First-principles data

r2SCAN meta-GGA run on Hf-Co-Zn compound Hf₅CoZn₄ (P4/mmm) finished: unit cell volume = 171.7 Å³, number of formula units Z = 1
MACE-MPA-0 (machine-learned potential) run on HgZn₃S₃Se (P3m1) finished: unit cell volume = 181.4 Å³, number of formula units Z = 1, volume per atom = 22.67 Å³
DFT (PBEsol) run on Ag₂Nb₂SeS₅ (Cm) finished: conventional cell volume = 363.3 Å³, number of formula units Z = 2
rev-vdW-DF2 run on HfTe₂ (hafnium telluride) (P-3m1) finished: unit-cell volume = 92.07 Å³, number of formula units Z = 1, volume per atom = 30.69 Å³
MACE-MPA-0 (machine-learned potential) run on Ti-Cr-Rh compound Ti₅CrRh₄ (P4/mmm) finished: unit cell volume = 146.5 Å³, number of formula units Z = 1
SevenNet-0 (machine-learned potential) run on La₃YO₆ (lanthanum yttrium oxide) (P3m1) finished: conventional cell volume (Z = 1) = 159.4 Å³
r2SCAN meta-GGA run on AcPtSn (P-62m) finished: cell volume V = 231.8 Å³, number of formula units Z = 3
DFT-LDA run on SnGe3 (P-4m2) finished: volume of the conventional unit cell = 99.85 Å³, number of formula units Z = 1, volume per atom = 24.96 Å³
r2SCAN meta-GGA run on Ta-Nb-Fe-Al compound Ta₂NbFe₈Al (P3m1) finished: cell volume = 159.0 Å³, number of atoms in the cell = 12
r²SCAN+U run on Mg₁₂Ni₂₃VO₃₆ (magnesium nickel vanadium oxide) (Cm) finished: volume of the unit cell (144 atoms) = 1326 Å³
r²SCAN+rVV10 run on CsFeSnS3 (Fmmm) finished: unit cell volume (Z = 8) = 1301 Å³
r²SCAN+rVV10 run on Ir-Al compound Ir₅Al₆ (Immm) finished: unit cell volume (22 atoms) = 311.8 Å³
r2SCAN meta-GGA run on Sc₂Ta₃C₄ (scandium tantalum carbide) (C2/m) finished: volume of the unit cell = 230.0 Å³, number of atoms in the cell = 18
r2SCAN meta-GGA run on HfTa₂NbO₈ (hafnium tantalum niobium oxide) (Imm2) finished: volume of the unit cell (Z = 2) = 287.4 Å³
SevenNet-l3i5 (machine-learned potential) run on Sc₂CoIrO₆ (scandium cobalt iridium oxide) (C2/m) (remark: doubtful: it relaxed to a cell whose proportions differ from the given one's by over 8%) finished: cell volume V = 230.9 Å³, number of formula units Z = 2
vdW-DF3-opt2 run on CuGeP₂ (I-42d) finished: volume of the conventional unit cell (Z = 4) = 299.6 Å³